{"compound": "orthorhombic LiGaSe2", "method": "GGA-PBEsol", "cell volume V [Å³]": 370.1, "number of formula units Z": 4}